Calculated properties

La2B3C2 (P2/m) / r²SCAN / permittivity at 633 nm (ε1) 0.48 / permittivity at 633 nm (ε2) 13
ScZn5 intermetallic (C2/m) / r²SCAN / permittivity at 633 nm (ε1) -3.9 / permittivity at 633 nm (ε2) 19